DFT results

Formula, Space group, Theory, Result
BaLaCo4As4, P4/mmm, r²SCAN, unit cell volume 186.0 Å³; number of atoms in the cell 10
MgCu2O4, "P2/m, No. 10", r2SCAN+U, cell volume V (Z = 1) 86.73 Å³; volume per atom 12.39 Å³
RhRu2O6, C2/m, r²SCAN, unit cell volume 184.7 Å³; number of formula units Z 2
L12 FePd3, Pm-3m, WC, conventional cell volume (Z = 1) 56.55 Å³
Cu2Cr2As3O, "P4/nmm, No. 129", r2SCAN+rVV10, cell volume V 252.8 Å³; number of atoms in the cell 16
Nb3TaTi2, "P-1, No. 2", PBEsol, unit cell volume (12 atoms) 206.0 Å³
NbTiZrN3, "P3m1, No. 156", PBEsol, cell volume V (6 atoms) 63.08 Å³; volume per atom 10.51 Å³
Al4CdP4S, "R3m, No. 160", r²SCAN, "cell volume V (hexagonal axes, Z = 3) 637.5 Å³"
Hf3S, "P6_322, No. 182", mBEEF, cell volume V (Z = 2) 160.4 Å³; volume per atom 20.05 Å³
Sb2SSeI2, "Pmn2_1, No. 31", PBE+D3(BJ), conventional cell volume 357.5 Å³; number of atoms in the cell 12
InGa3O6, Cm, HSE06, unit-cell volume 228.4 Å³; number of formula units Z 2
Cu2HgSiTe4, Pmm2, r2SCAN+rVV10, conventional cell volume 221.9 Å³; number of atoms in the cell 8
Cu2GeS3, "Cmc2_1, No. 36", r²SCAN, cell volume V 439.0 Å³; number of atoms in the cell 24
SnY4SiS2, "I-4m2, No. 119", MS-PBEl, cell volume (16 atoms) 396.4 Å³
GaAlP2, Cm, PBE, cell volume 335.1 Å³; number of formula units Z 4
In2C3N6, "C2/m, No. 12", r²SCAN, volume of the unit cell (Z = 2) 308.7 Å³
AlCd2AuS4, "I-42m, No. 121", PBEsol, unit-cell volume (Z = 2) 359.6 Å³
Mo2KF6, "I-4m2, No. 119", r2SCAN+U, unit cell volume 327.1 Å³; number of atoms in the cell 18
PtPdMg2H8, "C2/m, No. 12", r²SCAN, cell volume V (Z = 2) 223.2 Å³
TiTlCsO3, "Cmcm, No. 63", r²SCAN, unit-cell volume 485.8 Å³; number of atoms in the cell 24
KSbO5H4, "P-1, No. 2", r²SCAN, volume of the conventional unit cell 234.1 Å³; number of atoms in the cell 22; volume per atom 10.64 Å³
Al2GaP3, "Imm2, No. 44", PET-OMAD-S (machine-learned potential), volume of the unit cell (Z = 2) 244.2 Å³
LaCuSiTe4, Cc, r2SCAN+rVV10, volume of the unit cell (28 atoms) 849.8 Å³
Sn2CaBaO6, "Pm, No. 6", LDA, volume of the unit cell 133.6 Å³; number of atoms in the cell 10; volume per atom 13.36 Å³
GaZn2Nb, "P4/mmm, No. 123", HSE06, cell volume V (Z = 1) 60.64 Å³; volume per atom 15.16 Å³
Be4As2O, "R-3, No. 148", r2SCAN+rVV10, "conventional cell volume (hexagonal axes, Z = 18) 1865 Å³; volume per atom 14.80 Å³"
InHg3Li6, "P2_1/m, No. 11", r²SCAN, cell volume (Z = 2) 355.6 Å³; volume per atom 17.78 Å³
Pd3ScIn2, "P4/mmm, No. 123", PBEsol, volume of the conventional unit cell (6 atoms) 103.4 Å³
GePb3C4, "R3m, No. 160", PBEsol, unit cell volume (hexagonal axes) 394.4 Å³; number of atoms in the cell 24
Rh2TaMg, "Fm-3m, No. 225", PBEsol, unit cell volume (Z = 4) 240.7 Å³; volume per atom 15.04 Å³
In6Sb3Te2Se, C2/m, TM, unit cell volume (Z = 2) 652.6 Å³
Rb4CuAu3O8, Cm, PET-OMAD-S (machine-learned potential), unit cell volume 671.1 Å³; number of atoms in the cell 32